Calculated properties

[the study of doping limits (r2SCAN, against HSE06's band edges)] BeCdSn2As4 (#82): CBM energy minus n-type Fermi-level pinning energy = -0.251 eV, p-type pinning energy relative to the VBM = -0.06 eV